Ag4ZnPd3O8 [C2/m] was studied in r2SCAN meta-GGA, where its Poisson's ratio ν equals 0.41, its crystallographic density Dx equals 7.50 g/cc, its B equals 122 GPa and its ratio of bulk modulus to shear modulus equals 5.35.
Th3P4-type Nd3Te4 was studied in r2SCAN+rVV10, where its Poisson's ratio ν equals 0.36, its crystallographic density Dx equals 7.30 g/cc and its B equals 63.0 GPa. Measurements on Nd3Te4 (I-43d) find a density of 7.41 g/cm³ (cubic, theoretical density).